Calculated properties

r2SCAN run on Hf3TiCN3 in Pmm2 finished: conventional cell volume (8 atoms) = 90.79 Å³
N12 run on Ga3Al3P2Sb4 in P3m1 finished: unit cell volume = 306.7 Å³, number of formula units Z = 1, volume per atom = 25.56 Å³